Calculated properties

tetragonal ordered Sc0.5In0.5N in P4/mmm, #123 by PET-OMAD-S (machine-learned potential) → unit-cell volume 47.67 Å³, number of atoms in the cell 4
Cu4AgGa in Cmmm by HSE06 hybrid DFT → volume of the conventional unit cell 161.5 Å³, number of formula units Z 2, volume per atom 13.46 Å³
rhombohedral Cr4Ti3C7 in R-3m, #166 by DFT (PBEsol) → unit cell volume (hexagonal axes) 370.4 Å³, number of atoms in the cell 42
CuAl4GaO8 in R3m by MACE-MPA-0 (machine-learned potential) → unit cell volume (hexagonal axes, Z = 3) 410.9 Å³
monoclinic AlGa2Sc2N5 in C2/m, #12 by DFT (PBEsol) → volume of the conventional unit cell 199.9 Å³, number of formula units Z 2
NaCl-type lanthanum monosulfide by PBE0 → cell volume V 201.1 Å³, number of atoms in the cell 8
rhombohedral ReTi2La4O12 in R-3, #148 by HSE06 hybrid DFT → cell volume (hexagonal axes, 57 atoms) 708.5 Å³
monoclinic silicon dioxide in C2, #5 by DFT (PBE) → volume of the unit cell (Z = 8) 417.7 Å³
tetragonal Cu3RuMnAs in P4/nmm, #129 by r2SCAN meta-GGA → unit cell volume (Z = 2) 167.4 Å³
Bi2Fe2O7 in Fd-3m by r²SCAN+U → unit cell volume 1078 Å³, number of atoms in the cell 88
monoclinic Al31Ge16BiS16 in P2, #3 by r²SCANh → unit cell volume (Z = 1) 1411 Å³
triclinic V4O7F5 in P1, #1 by r²SCAN+U → unit cell volume 202.1 Å³, number of formula units Z 1